| crystal | symmetry | theory | remark | result |
|---|---|---|---|---|
| Ba2Ca2P2S | I4/mmm | HSE06 + SOC | - | undoped electrical conductivity over relaxation time along the a axis at 600 K 0.00015 ×10¹⁸ per Ω m s; undoped electrical conductivity over relaxation time along the a axis at 900 K 0.011 ×10¹⁸ per Ω m s; σ_c/τ (undoped, 600 K) 8.9e-05 ×10¹⁸ per Ω m s; σ_c/τ (undoped, 900 K) 0.0045 ×10¹⁸ per Ω m s |
| Cu3NbTe3S | R3m | r²SCAN + SOC | The undoped crystal's own electrons and holes change the coefficient by 10 μV/K or more up to 10¹⁸ per cm³ at 900 K, and the second set's often at heavier doping and lower temperature too. Those values hang on the gap, and on giving electrons and holes the same relaxation time. r2SCAN usually makes a gap too narrow. HSE06 gives these bands a gap of 1.39 eV | undoped electrical conductivity over relaxation time along the a axis at 600 K 0.00058 ×10¹⁸ per Ω m s; undoped electrical conductivity over relaxation time along the a axis at 900 K 0.023 ×10¹⁸ per Ω m s; σ_c/τ (undoped, 600 K) 0.00039 ×10¹⁸ per Ω m s; σ_c/τ (undoped, 900 K) 0.017 ×10¹⁸ per Ω m s |
| monoclinic TiHfSe₄ | P2/m | HSE06 + SOC | - | undoped electrical conductivity over relaxation time along the best-conducting direction at 300 K 0.017 ×10¹⁸ per Ω m s; undoped electrical conductivity over relaxation time along the best-conducting direction at 600 K 0.73 ×10¹⁸ per Ω m s; undoped electrical conductivity over relaxation time along the best-conducting direction at 900 K 3.3 ×10¹⁸ per Ω m s; second-largest eigenvalue of the σ/τ tensor at zero doping and 300 K 0.017 ×10¹⁸ per Ω m s; second-largest eigenvalue of the σ/τ tensor at zero doping and 600 K 0.71 ×10¹⁸ per Ω m s; second-largest eigenvalue of the σ/τ tensor at zero doping and 900 K 3.2 ×10¹⁸ per Ω m s |
| SrSbSe2F | P4/nmm | r²SCAN + SOC | The undoped crystal's own electrons and holes change the coefficient by 10 μV/K or more up to 10¹⁹ per cm³ at 300 K, up to 10¹⁹ at 600 K and up to 10²⁰ at 900 K, and the second set's often at heavier doping and lower temperature too. Those values, of which some even have their sign reversed, hang on the gap, and on giving electrons and holes the same relaxation time. r2SCAN usually makes a gap too narrow. HSE06 gives these bands a gap of 0.06 eV | undoped electrical conductivity over relaxation time along the a axis at 300 K 5.1 ×10¹⁸ per Ω m s; undoped electrical conductivity over relaxation time along the a axis at 600 K 12 ×10¹⁸ per Ω m s; undoped electrical conductivity over relaxation time along the a axis at 900 K 21 ×10¹⁸ per Ω m s; σ_c/τ (undoped, 300 K) 0.0017 ×10¹⁸ per Ω m s; σ_c/τ (undoped, 600 K) 0.0039 ×10¹⁸ per Ω m s; σ_c/τ (undoped, 900 K) 0.0078 ×10¹⁸ per Ω m s |